K8I3BrCl4 (R-3m) by r²SCAN+rVV10 shifted to the HSE06 gap → direct-transition absorption onset at α = 1 × 10⁴ cm⁻¹ 5.11 eV, calculated offset of the absorption onset above the band gap 0.08 eV, direct-transition absorption onset at α = 10 × 10⁴ cm⁻¹ 6.41 eV, direct-transition absorption coefficient α(589 nm) 0.00 per μm, ideal PCE at 0.5 μm absorber thickness (direct transitions only) 0.0 %
Y3SnB (Pm-3m) by r²SCAN → DOS at EF with SOC 0.26 per eV per atom
Pd4PtAu (P4/mmm) by r²SCAN → unscreened Drude plasma energy 6.14 eV, smallest principal value of unscreened ħω_p 5.61 eV, LSPR quality factor −ε′/ε″ (λ = 633 nm) 0.83, percentage of solar radiation absorbed by an opaque slab 26 %, luminous transmittance T_lum for a 10 nm thin film 23 %, hyperbolic bandwidth 0.00 eV
RaGa2Se4 (Cccm) by r²SCAN+rVV10 → mean net atomic charge of Ra from Bader analysis 1.54 e, mean net atomic charge of Ga from Bader analysis 1.08 e, mean net atomic charge of Se from Bader analysis -0.93 e